Calculations on tetragonal Sr$_{2}$Cu$_{4}$SbAs$_{3}$ [P$\bar{4}$m2, no. 115] with r²SCAN yield a DOS at the Fermi level of 0.29 per eV per atom.

Calculations on BaAuIn5 [P4/mmm] with r²SCAN yield a DOS at the Fermi level of 0.42 per eV per atom.

With r²SCAN, we obtain for hexagonal TmNiP [P6$_{3}$/mmc, no. 194] a DOS at the Fermi level of 0.40 per eV per atom.

With r²SCAN, we obtain for tetragonal Y$_{2}$Ni$_{2}$Pt$_{5}$Al [P4/mbm, no. 127] a DOS at the Fermi level of 0.58 per eV per atom.

Calculations on tetragonal Sr$_{2}$Au$_{4}$AlSn$_{3}$ [P$\bar{4}$m2, no. 115] with r²SCAN yield a DOS at the Fermi level of 0.37 per eV per atom.

With r²SCAN, we obtain for rhombohedral Y$_{3}$Co$_{7}$Si$_{2}$ [R$\bar{3}$m, no. 166] a DOS at the Fermi level of 0.61 per eV per atom.

Calculations on trigonal Hf$_{3}$NbC$_{2}$As$_{2}$ [P3m1, no. 156] with r²SCAN yield a DOS at the Fermi level of 0.43 per eV per atom.

With r²SCAN+U, we obtain for monoclinic Pu$_{2}$Cl$_{3}$F [C2/m, no. 12] a DOS at the Fermi level of 0.73 per eV per atom.

With r²SCAN, we obtain for triclinic CaLaFe$_{2}$Ge$_{4}$ [P1, no. 1] a DOS at the Fermi level of 0.44 per eV per atom.

Calculations on triclinic TaW [P$\bar{1}$, no. 2] with r²SCAN yield a DOS at the Fermi level of 0.75 per eV per atom.

With r²SCAN, we obtain for HfTiAs2 [P-6m2] a DOS at the Fermi level of 0.39 per eV per atom.

Calculations on Mn5Rh6As [Immm] with r²SCAN yield a DOS at the Fermi level of 0.51 per eV per atom.

Calculations on hexagonal Ti$_{2}$Fe$_{3}$Sn [P6$_{3}$/mmc, no. 194] with r²SCAN yield a DOS at the Fermi level of 0.46 per eV per atom.

Calculations on tetragonal FeCo$_{5}$Al$_{4}$ [P4/mmm, no. 123] with r²SCAN yield a DOS at the Fermi level of 0.22 per eV per atom.

With r²SCAN, we obtain for tetragonal ScNbNi$_{14}$ [P4/mmm, no. 123] a DOS at the Fermi level of 1.05 per eV per atom.

With r²SCAN, we obtain for orthorhombic Sc$_{4}$MnAl$_{3}$ [Pmmm, no. 47] a DOS at the Fermi level of 0.58 per eV per atom.